Simulation summary

compound	symmetry	method	result
InMg4Pd	I4/mcm, tetragonal	r2SCAN meta-GGA	Mg–Pd nearest-neighbor distance 2.79 Å; Pd–In nearest-neighbor distance 2.84 Å
Br9Ge2K3Sn	P-3m1, trigonal	r2SCAN+rVV10	Ge–Br nearest-neighbor distance 2.69 Å; Sn–Br nearest-neighbor distance 2.87 Å; K–Br nearest-neighbor distance 3.54 Å
La5Cu6	Cmmm	r2SCAN meta-GGA	minimum Cu–Cu interatomic distance 2.45 Å; La–Cu nearest-neighbor distance 3.00 Å
CoCrRb2Se4	Fddd, orthorhombic	r2SCAN+rVV10	Cr–Se nearest-neighbor distance 2.32 Å; Co–Se nearest-neighbor distance 2.36 Å; Rb–Se nearest-neighbor distance 3.49 Å